Computed values

With HSE06, we obtain for a native zinc interstitial (Zn_i) in wurtzite zinc(II) oxide (remark: shallow levels aren't counted) a most favorable charge state for all EF from VBM to CBM of 2 e.